First-principles data

| crystal | space group | functional | remark | result |
|---|---|---|---|---|
| C14 Laves phase BaMg$_{2}$ | - | r2SCAN | - | cell volume (Z = 4) 407.3 Å³; volume per atom 33.94 Å³ |
| CuMg$_{3}$SbF$_{5}$ | P1 | r2SCAN+rVV10 | - | unit cell volume (Z = 8) 1055 Å³ |
| BaRhZn2 | R-3m | r2SCAN | - | unit cell volume (hexagonal axes) 794.5 Å³; number of formula units Z 9 |
| Cr$_{3}$C$_{2}$N | P-62m | PBE | doubtful | volume of the unit cell 49.18 Å³; number of formula units Z 1 |
| Sc$_{3}$Co | Cmcm | PBEsol | - | unit-cell volume 311.4 Å³; number of atoms in the cell 16 |
| Sr7Mn7O19 | P2/m | r2SCAN+U | - | volume of the conventional unit cell (Z = 1) 394.3 Å³ |
| NaBi$_{3}$ | Pm-3m | revTPSS | - | unit cell volume (4 atoms) 117.5 Å³ |
| Co$_{3}$Pd | Pmmm | MACE-MPA-0 (machine-learned potential) | - | unit cell volume (4 atoms) 48.95 Å³ |
| YZrIr2Al | I-4m2 | PBEsol | - | unit cell volume 194.8 Å³; number of formula units Z 2 |
| CoMoSi$_{4}$ | Cmme | PBE | - | unit cell volume (Z = 4) 309.5 Å³ |
| PtSi$_{2}$ | Pnnm | TPSS | - | cell volume V (6 atoms) 95.57 Å³ |
| Hf2CoPd3Ge3 | Amm2 | HSE06 | - | cell volume V 284.7 Å³; number of formula units Z 2; volume per atom 15.82 Å³ |
| CsCuO$_{2}$ | Cmcm | PBE | - | conventional cell volume 366.9 Å³; number of formula units Z 4 |
| BaCaAg$_{4}$S$_{4}$ | C2/m | r2SCAN | - | volume of the unit cell (20 atoms) 450.7 Å³ |
| CrAlSi | I4mm | r2SCAN | - | cell volume V 76.38 Å³; number of formula units Z 2 |
| Ca$_{4}$As$_{2}$ClI | R-3m | HSE06 | - | unit cell volume (hexagonal axes) 699.7 Å³; number of formula units Z 3 |
| AgCd$_{2}$GaSe$_{4}$ | I-42m | r2SCAN | - | unit cell volume (16 atoms) 429.7 Å³ |
| ZrTa$_{2}$Hf$_{3}$ | P4/mmm | optB86b-vdW | - | unit-cell volume 122.7 Å³; number of atoms in the cell 6; volume per atom 20.45 Å³ |
| CeRuAsN | P4/nmm | r2SCAN | - | conventional cell volume 137.2 Å³; number of formula units Z 2 |
| chromium thiophosphate | C2/m | rVV10 | - | unit cell volume 492.7 Å³; number of atoms in the cell 24 |
| Sr$_{2}$Cu$_{2}$BiSb | P-4m2 | r2SCAN | - | unit cell volume 318.7 Å³; number of formula units Z 2 |
| MoW$_{7}$ | P4/mmm | GFN1-xTB (tight binding) | - | cell volume V (8 atoms) 137.7 Å³ |
| delta-tungsten carbide | - | r2SCAN | - | volume of the unit cell 20.83 Å³; number of atoms in the cell 2; volume per atom 10.41 Å³ |
| Cs$_{4}$BiTaCl$_{12}$ | R-3m | PBE+D3(BJ) | - | unit-cell volume (hexagonal axes) 1768 Å³; number of formula units Z 3; volume per atom 32.74 Å³ |